Simulation summary

According to HSE06 + SOC, free holes in triclinic Te$_{3}$SeO$_{8}$ [No. 2] has a thermopower S with 1e+18 carriers/cm³ at 300 K of 656 uV/K, a thermopower S with 1e+19 carriers/cm³ at 300 K of 458 uV/K, a thermopower S with 1e+20 carriers/cm³ at 300 K of 261 uV/K and a thermopower S with 1e+21 carriers/cm³ at 300 K of 78 uV/K.
At the r²SCAN + SOC level, n-type carriers in rhombohedral Sr$_{6}$ScAlB$_{6}$O$_{18}$ [No. 148] (remark: The electrons are so heavy that they may hop rather than move in bands, which the calculation assumes) shows a thermopower S with 1e+18 carriers/cm³ at 300 K of -791 uV/K, a thermopower S with 1e+19 carriers/cm³ at 300 K of -593 uV/K, a thermopower S with 1e+20 carriers/cm³ at 300 K of -394 uV/K and a thermopower S with 1e+21 carriers/cm³ at 300 K of -189 uV/K.